Calculated properties

[r2SCAN with HSE06 band edges] CdK2O2 (Pbcn), substitutional fluorine on the oxygen site, in the growth regime where the defect forms most readily (remark: further charges may be stable): formation energy E_f of the defect with charge +1 for a Fermi level at the top of the valence band = -0.93 eV, formation energy E_f of the defect with charge -1 for a Fermi level at the top of the valence band = 4.35 eV
[r2SCAN+rVV10 with HSE06 band edges] NaSe2Sm (R-3m), substitutional magnesium on the sodium site, in the growth regime where the defect forms most readily: formation energy E_f of the defect with charge +1 for a Fermi level at the top of the valence band = -1.81 eV, formation energy E_f of the defect with charge 0 for a Fermi level at the top of the valence band = 0.70 eV
[r2SCAN with HSE06 band edges] Cu2ZnIn2S5 (Cm), Al on Zn's site, in the growth that favours it most: formation energy E_f of the defect with charge +1 for a Fermi level at the top of the valence band = -0.39 eV, formation energy E_f of the defect with charge 0 for a Fermi level at the top of the valence band = 0.75 eV, formation energy E_f of the defect with charge -1 for a Fermi level at the top of the valence band = 2.64 eV
[r2SCAN with HSE06 band edges] CaIn2O4 (Fd-3m), interstitial oxygen, in the growth regime where the defect forms most readily: formation energy E_f of the defect with charge +1 for a Fermi level at the top of the valence band = 1.22 eV, formation energy E_f of the defect with charge 0 for a Fermi level at the top of the valence band = 2.11 eV, formation energy E_f of the defect with charge -1 for a Fermi level at the top of the valence band = 4.93 eV, formation energy E_f of the defect with charge -2 for a Fermi level at the top of the valence band = 7.87 eV
[r2SCAN+rVV10 with HSE06 band edges] Mg3Te4Zn (P-43m), interstitial tellurium, in the growth regime where the defect forms most readily: formation energy E_f of the defect with charge +3 for a Fermi level at the top of the valence band = 1.74 eV, formation energy E_f of the defect with charge +2 for a Fermi level at the top of the valence band = 1.25 eV, formation energy E_f of the defect with charge +1 for a Fermi level at the top of the valence band = 1.31 eV, formation energy E_f of the defect with charge 0 for a Fermi level at the top of the valence band = 1.67 eV, formation energy E_f of the defect with charge -1 for a Fermi level at the top of the valence band = 4.15 eV, formation energy E_f of the defect with charge -2 for a Fermi level at the top of the valence band = 6.07 eV
[r2SCAN with HSE06 band edges] Zn2Sn2As3N (C2), O on N's site, in equilibrium with the phases into which the crystal would decompose: formation energy E_f of the defect with charge +1 for a Fermi level at the top of the valence band = 0.49 eV, formation energy E_f of the defect with charge 0 for a Fermi level at the top of the valence band = 0.76 eV
[r2SCAN with HSE06 band edges] CsOH·2H2O (Pca21), vacancy on the oxygen sublattice, Wyckoff 4a (0.2, 0.19, 0.69), at the chemical potential limit that most favors the defect (remark: further charges may be stable): formation energy E_f of the defect with charge +2 for a Fermi level at the top of the valence band = -5.49 eV, formation energy E_f of the defect with charge 0 for a Fermi level at the top of the valence band = 1.71 eV
[r2SCAN with HSE06 band edges] alpha-BeO, vacancy on the beryllium sublattice, in the growth regime where the defect forms most readily (remark: further charges may be stable): formation energy E_f of the defect with charge +3 for a Fermi level at the top of the valence band = 2.48 eV, formation energy E_f of the defect with charge -1 for a Fermi level at the top of the valence band = 5.94 eV, formation energy E_f of the defect with charge -2 for a Fermi level at the top of the valence band = 9.35 eV
[r2SCAN with HSE06 band edges] 4H-Ge (P63/mmc), In on Ge's site, site 4f at 1/3 2/3 0.16, in the growth that favours it most: formation energy E_f of the defect with charge 0 for a Fermi level at the top of the valence band = 0.67 eV, formation energy E_f of the defect with charge -1 for a Fermi level at the top of the valence band = 0.69 eV
[r2SCAN with HSE06 band edges] O8P2SrZr (P-1), substitutional nitrogen on the oxygen site, Wyckoff 2i, x = 0.19, y = 0.42, z = 0.97, growth conditions giving the defect its lowest formation energy: formation energy E_f of the defect with charge +3 for a Fermi level at the top of the valence band = -1.18 eV, formation energy E_f of the defect with charge +2 for a Fermi level at the top of the valence band = -0.61 eV, formation energy E_f of the defect with charge 0 for a Fermi level at the top of the valence band = 2.45 eV, formation energy E_f of the defect with charge -1 for a Fermi level at the top of the valence band = 4.59 eV
[r2SCAN+rVV10 with HSE06 band edges] CaZn2Sb2 (P-3m1), Ho on Ca's site, in the growth that favours it most (remark: further charges may be stable): formation energy E_f of the defect with charge +1 for a Fermi level at the top of the valence band = 0.39 eV, formation energy E_f of the defect with charge 0 for a Fermi level at the top of the valence band = 0.89 eV
[r2SCAN with HSE06 band edges] AlF6Ga (R-3), aluminum-on-gallium antisite defect, in the growth regime where the defect forms most readily (remark: Its formation energy is below zero at every Fermi level, so either the crystal takes up this defect in bulk, or a competing phase that would limit it isn't listed): formation energy E_f of the defect with charge 0 for a Fermi level at the top of the valence band = -0.12 eV
[r2SCAN with HSE06 band edges] BaTeO3 (P21/m), O vacancy, site 2e at 0.85 0.25 0.89, in the growth that favours it most: formation energy E_f of the defect with charge +2 for a Fermi level at the top of the valence band = -2.86 eV, formation energy E_f of the defect with charge +1 for a Fermi level at the top of the valence band = -0.77 eV, formation energy E_f of the defect with charge 0 for a Fermi level at the top of the valence band = 1.03 eV, formation energy E_f of the defect with charge -1 for a Fermi level at the top of the valence band = 4.48 eV, formation energy E_f of the defect with charge -2 for a Fermi level at the top of the valence band = 8.73 eV
[r2SCAN with HSE06 band edges] CuNdS2 (P21/c), substitutional fluorine on the sulfur site, Wyckoff position 4e (0.09, 0.73, 0.5), at the chemical potential limit most favorable to the defect: formation energy E_f of the defect with charge +1 for a Fermi level at the top of the valence band = 0.38 eV, formation energy E_f of the defect with charge 0 for a Fermi level at the top of the valence band = 2.42 eV
[r2SCAN+rVV10 with HSE06 band edges] In2Se2Te (I41md), substitutional cobalt on the indium site, in the growth regime where the defect forms most readily: formation energy E_f of the defect with charge +2 for a Fermi level at the top of the valence band = 1.75 eV, formation energy E_f of the defect with charge +1 for a Fermi level at the top of the valence band = 1.41 eV, formation energy E_f of the defect with charge 0 for a Fermi level at the top of the valence band = 1.37 eV, formation energy E_f of the defect with charge -1 for a Fermi level at the top of the valence band = 2.10 eV, formation energy E_f of the defect with charge -2 for a Fermi level at the top of the valence band = 4.65 eV
[r2SCAN with HSE06 band edges] K6O7Si2 (P21/c), substitutional arsenic on the silicon site, in the growth regime where the defect forms most readily: formation energy E_f of the defect with charge +1 for a Fermi level at the top of the valence band = -1.63 eV, formation energy E_f of the defect with charge 0 for a Fermi level at the top of the valence band = 1.95 eV, formation energy E_f of the defect with charge -1 for a Fermi level at the top of the valence band = 5.02 eV
[r2SCAN+rVV10 with HSE06 band edges] Cd4SeTe3 (R3m), vacancy on the cadmium sublattice, Wyckoff 3a (0, 0, 0.49), at the chemical potential limit that most favors the defect: formation energy E_f of the defect with charge +4 for a Fermi level at the top of the valence band = 2.63 eV, formation energy E_f of the defect with charge +3 for a Fermi level at the top of the valence band = 2.08 eV, formation energy E_f of the defect with charge +2 for a Fermi level at the top of the valence band = 1.88 eV, formation energy E_f of the defect with charge +1 for a Fermi level at the top of the valence band = 2.09 eV, formation energy E_f of the defect with charge 0 for a Fermi level at the top of the valence band = 1.74 eV, formation energy E_f of the defect with charge -1 for a Fermi level at the top of the valence band = 2.06 eV
[r2SCAN+rVV10 with HSE06 band edges] Ag2MgSiTe4 (I-42m), substitutional aluminum on the magnesium site, in the growth regime where the defect forms most readily: formation energy E_f of the defect with charge +1 for a Fermi level at the top of the valence band = 0.10 eV, formation energy E_f of the defect with charge 0 for a Fermi level at the top of the valence band = 1.32 eV, formation energy E_f of the defect with charge -3 for a Fermi level at the top of the valence band = 6.25 eV
[r2SCAN with HSE06 band edges] O2SSeSr2Zn2 (P3m1), substitutional fluorine on the sulfur site, in the growth regime where the defect forms most readily (remark: further charges may be stable): formation energy E_f of the defect with charge +1 for a Fermi level at the top of the valence band = -0.13 eV, formation energy E_f of the defect with charge -1 for a Fermi level at the top of the valence band = 4.29 eV
[r2SCAN with HSE06 band edges] InPSZn (R3m), substitutional vanadium on the zinc site, in the growth regime where the defect forms most readily: formation energy E_f of the defect with charge +1 for a Fermi level at the top of the valence band = 0.34 eV, formation energy E_f of the defect with charge 0 for a Fermi level at the top of the valence band = 1.10 eV, formation energy E_f of the defect with charge -1 for a Fermi level at the top of the valence band = 3.26 eV
[r2SCAN with HSE06 band edges] Hf2O5Se2Y2 (I4/mmm), hydrogen in an interstitial position, in the growth regime where the defect forms most readily: formation energy E_f of the defect with charge +1 for a Fermi level at the top of the valence band = 0.78 eV, formation energy E_f of the defect with charge -1 for a Fermi level at the top of the valence band = 2.96 eV
[r2SCAN with HSE06 band edges] La2ZnPdO6 (P21/c), interstitial H, in equilibrium with the phases into which the crystal would decompose: formation energy E_f of the defect with charge +1 for a Fermi level at the top of the valence band = -0.49 eV, formation energy E_f of the defect with charge 0 for a Fermi level at the top of the valence band = 1.86 eV, formation energy E_f of the defect with charge -1 for a Fermi level at the top of the valence band = 4.63 eV
[r2SCAN with HSE06 band edges] Ag4SiO4 (P42/n), N on O's site, in equilibrium with the phases into which the crystal would decompose (remark: further charges may be stable): formation energy E_f of the defect with charge 0 for a Fermi level at the top of the valence band = 4.50 eV, formation energy E_f of the defect with charge -1 for a Fermi level at the top of the valence band = 5.78 eV
[r2SCAN with HSE06 band edges] Al3N4Y (Cm), nickel in an interstitial position, in the growth regime where the defect forms most readily (remark: further charges may be stable): formation energy E_f of the defect with charge +4 for a Fermi level at the top of the valence band = -1.22 eV, formation energy E_f of the defect with charge +3 for a Fermi level at the top of the valence band = -1.45 eV, formation energy E_f of the defect with charge +2 for a Fermi level at the top of the valence band = -1.06 eV, formation energy E_f of the defect with charge +1 for a Fermi level at the top of the valence band = 0.19 eV, formation energy E_f of the defect with charge 0 for a Fermi level at the top of the valence band = 1.92 eV